DFT results

* Rb2PuF7 (C2/c): r²SCAN+U distance to the convex hull 5 meV/atom, mass density 5.61 g/cm³
* VOF (P2_1/c): r²SCAN+U distance to the convex hull 15 meV/atom, mass density 4.68 g/cm³; vs lab value: VOF (rutile, P42/mnm): density = 4.46 g/cm³ (directly observed density)
* MgCd2O3 (P-3m1): r2SCAN meta-GGA distance to the convex hull 52 meV/atom, cohesive energy (E_coh) 3.84 eV/atom, mass density 6.97 g/cm³
* KRaLaWO6 (F-43m): r2SCAN meta-GGA distance to the convex hull 14 meV/atom, cohesive energy (E_coh) 6.01 eV/atom, mass density 7.07 g/cm³, formation energy E_f calculated with spin–orbit coupling (SOC) -2.875 eV/atom
* InWOF2 (P4/mmm): r²SCAN+U distance to the convex hull 460 meV/atom, mass density 7.80 g/cm³
* KPO2NH (R-3): r2SCAN meta-GGA distance to the convex hull 0.0 meV/atom, cohesive energy (E_coh) 4.53 eV/atom, mass density 2.49 g/cm³
* Ti2FePdSb2 (I-42d): r2SCAN meta-GGA distance to the convex hull 0.0 meV/atom, cohesive energy (E_coh) 4.45 eV/atom, mass density 7.57 g/cm³, formation energy E_f calculated with spin–orbit coupling (SOC) -0.579 eV/atom
* Tl2Fe(SeO3)2 (C2/m): r²SCAN+U+rVV10 distance to the convex hull 72 meV/atom, mass density 6.89 g/cm³, formation energy E_f calculated with spin–orbit coupling (SOC) -0.997 eV/atom
* TiGeO4 (P21/c): r2SCAN meta-GGA distance to the convex hull 46 meV/atom, cohesive energy (E_coh) 5.85 eV/atom, mass density 5.18 g/cm³
* GdAuTe2 (P-42_1m): r²SCAN+rVV10 distance to the convex hull 59 meV/atom, cohesive energy (E_coh) 4.27 eV/atom, mass density 8.80 g/cm³, formation energy E_f calculated with spin–orbit coupling (SOC) -0.979 eV/atom
* Nd7S6Cl9 (P2/c): r²SCAN+rVV10 (remark: 4f levels left out) distance to the convex hull 27 meV/atom, mass density 4.51 g/cm³
* Ra6Te5S (C2/m): r²SCAN+rVV10 distance to the convex hull 21 meV/atom, cohesive energy (E_coh) 4.16 eV/atom, mass density 6.24 g/cm³, formation energy E_f calculated with spin–orbit coupling (SOC) -2.018 eV/atom
* CsMgInAs2 (C2/m): r²SCAN+rVV10 distance to the convex hull 0.0 meV/atom, cohesive energy (E_coh) 2.94 eV/atom, mass density 4.39 g/cm³
* C12H15F3N4O2Sn (P-1): r²SCAN+rVV10 distance to the convex hull 226 meV/atom, cohesive energy (E_coh) 4.73 eV/atom, mass density 2.07 g/cm³, formation energy E_f calculated with spin–orbit coupling (SOC) -0.440 eV/atom
* Fr3RbS2 (P-4m2): r²SCAN+rVV10 distance to the convex hull 28 meV/atom, mass density 5.07 g/cm³, formation energy E_f calculated with spin–orbit coupling (SOC) -1.176 eV/atom
* CdSbO2F (P2_1/m): r²SCAN+rVV10 distance to the convex hull 11 meV/atom, cohesive energy (E_coh) 3.90 eV/atom, mass density 6.22 g/cm³, formation energy E_f calculated with spin–orbit coupling (SOC) -1.746 eV/atom
* dimer-phase Cs3Sb2I9: r²SCAN+rVV10 distance to the convex hull 0.0 meV/atom, cohesive energy (E_coh) 2.54 eV/atom, mass density 4.73 g/cm³, formation energy E_f calculated with spin–orbit coupling (SOC) -1.020 eV/atom
* NaLuCl4 (Pbcn): r²SCAN+rVV10 distance to the convex hull 0.0 meV/atom, cohesive energy (E_coh) 4.30 eV/atom, mass density 3.61 g/cm³
* garnet-type Ca3Fe2Ge3O12: r²SCAN+U distance to the convex hull 0.0 meV/atom, mass density 4.54 g/cm³
* SnTa3(PO4)6 (R3): r2SCAN meta-GGA distance to the convex hull 3 meV/atom, cohesive energy (E_coh) 5.97 eV/atom, mass density 4.22 g/cm³, formation energy E_f calculated with spin–orbit coupling (SOC) -2.568 eV/atom
* PaHfSe4 (C2/m): r²SCAN+rVV10 distance to the convex hull 80 meV/atom, cohesive energy (E_coh) 5.57 eV/atom, mass density 7.08 g/cm³, formation energy E_f calculated with spin–orbit coupling (SOC) -1.512 eV/atom
* ordered Ag3AuSe1.5S0.5 (C2): r2SCAN meta-GGA distance to the convex hull 3 meV/atom, cohesive energy (E_coh) 3.03 eV/atom, mass density 8.78 g/cm³, formation energy E_f calculated with spin–orbit coupling (SOC) -0.136 eV/atom
* β-BaB4O7: r2SCAN meta-GGA distance to the convex hull 0.0 meV/atom, cohesive energy (E_coh) 6.70 eV/atom, mass density 4.55 g/cm³; vs lab value: BaB4O7 (monoclinic, P21/c): density = 3.57 g/cm³ (single crystal)
* Eu2GeRuO8 (P1): r2SCAN meta-GGA distance to the convex hull 19 meV/atom, cohesive energy (E_coh) 5.25 eV/atom, mass density 6.67 g/cm³